Computed values

When SnSSe (space group Pm) is calculated with LDA (remark: doubtful: it includes the strain energy of another functional's geometry), the ΔE vs. Pmn21 order is 4.683 meV atom⁻¹.